Computed values

FrCs3H4O4 (space group P1), P1 order with 40% unlike pairs by PET-MAD-S 1.6 (machine-learned potential) -> total energy with respect to the P1 configuration with 50% unlike-atom pairs 2.349 meV atom⁻¹